Calculated properties

At the r2SCAN level, Ni3Rh [I4/mmm, No. 139] shows an energy above the convex hull of 2 meV/atom, a cohesive energy Ec of 4.85 eV atom⁻¹, an electronic density of states at the Fermi level N(EF) of 1.09 per eV per atom, a bare Sommerfeld coefficient of 10.24 mJ/(mol K²) and a density ρ of 10.06 g cm⁻³.

According to r2SCAN+U, Pu3F8 [Pm-3m, No. 221] has an energy above the convex hull of 89 meV/atom, an electronic density of states at the Fermi level N(EF) of 0.75 per eV per atom, a bare Sommerfeld coefficient of 19.6 mJ/(mol K²), a density ρ of 7.77 g cm⁻³ and a Fermi-level density of states g(EF) in the presence of SOC of 0.75 per eV per atom.